## KBiBeF6 [P2_1/m]
DFT (r2SCAN) results
mean Bader charge (K): 0.92 e
mean Bader charge (Bi): 2.31 e
mean Bader charge (Be): 1.78 e
mean Bader charge (F): -0.83 e